r²SCAN+rVV10 run on Al5Ga2Ru6Li4 in I4/mmm finished: V/N = 15 Å3/atom
r²SCAN run on ZnAu6Cu2 in P4_2/mnm finished: density of states at the Fermi energy = 0.32 per eV per atom
r²SCAN+rVV10 run on MgCd3Se4 in P-43m, (110) surface finished: surface energy per unit area = 0.5 J/m²
TM run on Sn2NaCsO3 in C2 (remark: doubtful: it includes the strain energy of another functional's geometry) finished: ΔHf = -1.4 eV per atom
r²SCAN run on antiperovskite TlTi3N finished: zz component of the N electric-field-gradient tensor in its principal axis system = -1.53 ×10²¹ V/m², nitrogen electric field gradient (EFG) asymmetry parameter = 0.00, N quadrupolar coupling magnitude = 0.756 MHz, highest N NQR frequency = 0.567 MHz
r²SCAN+rVV10 run on NpBa2Cs3S6 in C2/m finished: mean Bader charge on cesium atoms = 0.79 e, mean Bader charge on barium atoms = 1.47 e, mean Bader charge on neptunium atoms = 2.08 e, mean Bader charge on sulfur atoms = -1.23 e
PBEsol run on Co4PtNi4 in I4/mmm finished: compression modulus = 241 GPa
LDA run on B1 gadolinium monoarsenide finished: cell parameter a = 5.745 Å; vs lab value: a = 5.854 Å
HSE06 run on NpPbCs2S4 in P2/m finished: calculated energy band gap = 1.8 eV
r²SCAN run on Bi4Zr4ZnMg3 in I4mm finished: crystallographic density Dx = 7.677 g/cm3, average nearest-neighbor distance ⟨dNN⟩ = 2.954 Å, cell parameter a = 6.220 Å, c lattice constant = 14.97 Å, average bond length from Mg to its 9 closest atoms = 3.133 Å, average bond length from Zn to its 9 closest atoms = 3.054 Å
r²SCAN+rVV10 run on PtMn2Zn37Te40 in Pm finished: ΔHf = -0.5 eV per atom
r²SCAN run on substitutional N on the Si site at the TiSi(101)/Si(001) interface, 1.69×10¹⁴ atoms/cm² (remark: another sort of site lies lower; a lone dopant may differ; an idealized interface; this method failed its lab check) finished: ΦBn = 0.51 eV, Schottky barrier height to p-type material, φBp = 0.27 eV